Calculated properties

CeHf3O8 (P-1) | HSE06 hybrid DFT | calculated minimum direct band gap: 3.94 eV | calculated fundamental gap including spin–orbit effects: 3.83 eV | calculated minimum direct band gap with spin-orbit coupling: 3.84 eV
NaSr(BF$_4$)(SO$_4$) (Pmmn) | HSE06 hybrid DFT | calculated minimum direct band gap: 7.14 eV | mass per unit volume: 2.95 g/cm³